Formula  Space group  Theory  Result
As3W2  C2/m  PET-OMat-S (machine-learned potential)  unit cell volume 355.7 Å³; number of formula units Z 4
NbW7  Cmmm  PBEsol  cell volume 254.0 Å³; number of formula units Z 2